Computed values

CaMn₈S₁₆ [P-3m1, no. 164] (at 300 K) was studied in r2SCAN+rVV10 (remark: metallic, and in good metals electrons carry most of the heat; the lattice part leaves out scattering by electrons, so may be too high), where its κL ∥ a (within one 100 nm grain) equals 6.9 W/mK, its intragranular κ_lat along the b axis (grain size 100 nm) equals 6.9 W/mK and its intragrain lattice thermal conductivity along c for a grain size of 100 nm equals 1.0 W/mK.

Within r²SCAN, Sc₂CrTeO₈ [Cmmm, no. 65] (at 600 K) is found to have a κL ∥ a (within one 100 nm grain) of 6.3 W/mK, an intragranular κ_lat along the b axis (grain size 100 nm) of 4.7 W/mK and an intragrain lattice thermal conductivity along c for a grain size of 100 nm of 8.0 W/mK.

Within r2SCAN+rVV10, BaMgBiF [P4/nmm, no. 129] (at 300 K) is found to have a κL ∥ a (within one 100 nm grain) of 3.0 W/mK, an intragranular κ_lat along the b axis (grain size 100 nm) of 3.0 W/mK and an intragrain lattice thermal conductivity along c for a grain size of 100 nm of 1.9 W/mK.

tungsten(IV) telluride [R3m, no. 160] (at 300 K) was studied in r2SCAN+rVV10, where its κL ∥ a (within one 100 nm grain) equals 12 W/mK, its intragranular κ_lat along the b axis (grain size 100 nm) equals 12 W/mK and its intragrain lattice thermal conductivity along c for a grain size of 100 nm equals 0.65 W/mK.

LiCaGaN₂ [P2₁/c, no. 14] (at 600 K) was studied in r²SCAN, where its κL ∥ a (within one 100 nm grain) equals 2.9 W/mK, its intragranular κ_lat along the b axis (grain size 100 nm) equals 2.7 W/mK and its intragrain lattice thermal conductivity along c for a grain size of 100 nm equals 3.5 W/mK.

Sc2S3-type lutetium sesquiselenide (at 300 K) was studied in r2SCAN+rVV10, where its κL ∥ a (within one 100 nm grain) equals 1.8 W/mK, its intragranular κ_lat along the b axis (grain size 100 nm) equals 1.7 W/mK and its intragrain lattice thermal conductivity along c for a grain size of 100 nm equals 1.7 W/mK.

TeO2 [C2] (at 300 K) was studied in r²SCAN, where its κL ∥ a (within one 100 nm grain) equals 1.3 W/mK, its intragranular κ_lat along the b axis (grain size 100 nm) equals 0.80 W/mK and its intragrain lattice thermal conductivity along c for a grain size of 100 nm equals 1.6 W/mK.

Within r2SCAN+rVV10, C₈H₄CuN₄NiS₄ [P4₂/mmc, no. 131] (at 300 K) is found to have a κL ∥ a (within one 100 nm grain) of 1.3 W/mK and an intragranular κ_lat along the b axis (grain size 100 nm) of 1.3 W/mK.

Within r2SCAN+rVV10, BaCa₂Sb₂ [P-3m1, no. 164] (at 600 K) is found to have a κL ∥ a (within one 100 nm grain) of 1.2 W/mK, an intragranular κ_lat along the b axis (grain size 100 nm) of 1.2 W/mK and an intragrain lattice thermal conductivity along c for a grain size of 100 nm of 1.3 W/mK.

AgGaGeSe4 [I-4] (at 300 K) was studied in r2SCAN+rVV10, where its κL ∥ a (within one 100 nm grain) equals 1.2 W/mK, its intragranular κ_lat along the b axis (grain size 100 nm) equals 1.2 W/mK and its intragrain lattice thermal conductivity along c for a grain size of 100 nm equals 1.4 W/mK.

Within r2SCAN+U, Ga₄Cr₂O₉ [P-3c1, no. 165] (at 300 K) is found to have a κL ∥ a (within one 100 nm grain) of 7.5 W/mK, an intragranular κ_lat along the b axis (grain size 100 nm) of 7.5 W/mK and an intragrain lattice thermal conductivity along c for a grain size of 100 nm of 6.6 W/mK.

Mg₂PdO₄ [Imma, no. 74] (at 600 K) was studied in r²SCAN, where its κL ∥ a (within one 100 nm grain) equals 8.3 W/mK, its intragranular κ_lat along the b axis (grain size 100 nm) equals 14 W/mK and its intragrain lattice thermal conductivity along c for a grain size of 100 nm equals 7.4 W/mK.